DFT results

trigonal boron monoselenide [P-3m1]
functional: HSE06+BSE
lowest direct exciton binding energy: 0.296 eV
first bright exciton energy E_X: 3.726 eV
refractive index at λ = 589 nm from the Bethe–Salpeter equation: 2.827

monoclinic cobalt diarsenide, holes
functional: HSE06 + spin-orbit coupling
S at carrier concentration 1e+18 cm⁻³ and T = 600 K: 91 μV K⁻¹
S at carrier concentration 1e+19 cm⁻³ and T = 600 K: 271 μV K⁻¹
S at carrier concentration 1e+20 cm⁻³ and T = 600 K: 192 μV K⁻¹
S at carrier concentration 1e+21 cm⁻³ and T = 600 K: 85 μV K⁻¹